DFT results

When Mn2Fe2Ni3 (space group R3m, No. 160) is calculated with PET-OMat-S (machine-learned potential), the B0 is 131 GPa.

We ran rev-vdW-DF2 on MgTe (space group R-3m, No. 166) ((0001) in-plane biaxial strain of +1%, no out-of-plane cell relaxation) and found that its energy relative to the unstrained structure is 1.576 meV atom⁻¹ and its average in-plane stress (tensile positive) is 0.747 GPa.

We ran r2SCAN+SOC on NdPdAs (space group P63/mmc, No. 194) (remark: The undoped crystal's own electrons and holes change the coefficient by 10 μV/K or more up to 10²⁰ per cm³ at 300 K, up to 10²¹ at 600 K and up to 10²¹ at 900 K, and the second set's often at heavier doping and lower temperature too. Those values, of which some even have their sign reversed, hang on the overlap, and on giving electrons and holes the same relaxation time. r2SCAN can close a real gap. In the DFT code and without spin-orbit coupling, HSE06 gives these bands no gap) and found that its ratio of electrical conductivity to relaxation time at 300 K without doping is 78 ×10¹⁸ per Ω m s, its ratio of electrical conductivity to relaxation time at 600 K without doping is 82 ×10¹⁸ per Ω m s and its ratio of electrical conductivity to relaxation time at 900 K without doping is 90 ×10¹⁸ per Ω m s.

We ran r2SCAN+SOC on electron transport in Zn4B6O12Se (space group I-43m, No. 217) and found that its maximum PF/τ at 300 K is 2.8 ×10¹⁰ W/(m K² s), its maximum PF/τ at 600 K is 7.7 ×10¹⁰ W/(m K² s) and its maximum PF/τ at 900 K is 14 ×10¹⁰ W/(m K² s).

We ran Boltzmann equation in PET-MAD, on a structure that the potential relaxed and DFT didn't on Cu2Pd3O5 (space group Cccm, No. 66) (temperature: 300) and found that its relative weight of the Wigner coherence term in κ_lat at 300 K (BTE with an ML interatomic potential) is 2.13 %, its τ_4ph⁻¹/τ_tot⁻¹ for heat-carrying phonons at T = 300 K (machine-learned potential, Boltzmann equation) is 8.8 %, its MLIP-BTE mean free path Λ50 at 50% thermal conductivity accumulation at 300 K is 98.9 nm, its phonon thermal conductivity along a at 300 K from the BTE with MLIP force constants is 24.44 W/mK, its lattice thermal conductivity along the b axis at 300 K from the Boltzmann transport equation with a machine-learning potential is 33.78 W/mK and its c-axis lattice thermal conductivity at 300 K from the Boltzmann transport equation with a machine-learned potential is 32.02 W/mK.

When K4Pu3ZrS8 (space group R-3m, No. 166) is calculated with r2SCAN+rVV10, the number of electrons in occupied 3p states per K atom is 6.0, the occupied K 3p band centre relative to EF is -15.09 eV, the number of electrons in occupied 6d states per Pu atom is 2.0, the number of electrons in occupied 5f states per Pu atom is 5.4, the occupied Pu 5f band centre relative to EF is -1.04 eV and the number of electrons in occupied 4d states per Zr atom is 2.6.

We ran r2SCAN+rVV10 with HSE06 band edges on interstitial Te in Mg3TeSe2 (space group Cc, No. 9) and found that its emission bandwidth at 300 K for electron capture by a center of charge +2 is 0.49 eV.

When CuTi2O2(PO4)2 (space group P21/c, No. 14) is calculated with r2SCAN+U, the AFM–PM transition temperature TN is 0.59 K, the T_ord (mean field) is 1.3 K, the Weiss temperature θW is -0.97 K, the width of the magnon spectrum is 0.76 meV and the maximum magnon velocity v_max is 0.37 km s⁻¹.

We ran PBEsol on Zr2MoPd (space group P4/mmm, No. 123) and found that its lowest zone-centre optic mode frequency (negative when imaginary) is 96.92 1/cm, its phonon resistivity ρph perpendicular to c at T = 300 K is 22.91 μΩ cm, its phonon-limited electrical resistivity ρc at 300 K is 23.15 μΩ cm, its EPC constant λ is 0.430 and its mean free path le of conduction electrons at 300 K is 6.853 nm.

We ran r2SCAN on TaVGa (space group Imma, No. 74) and found that its volume per atom is 15.2 Å3/atom.

We ran r2SCAN on MnFe3Al2 (space group Cmmm, No. 65) (at 8 gigapascals) and found that its density of electronic states g(E) within roughly 0.2 eV on either side of the Fermi level is 0.971 states/eV per atom, its spin polarization near EF is -15.26 % and its maximum spin magnetic moment on a single atom is 2.156 μ_B.

We ran PET-OMat-S (machine-learned potential) on B6PAs3Sb2 (space group P3m1, No. 156) and found that its formation energy from the elements is 0.16 eV/atom.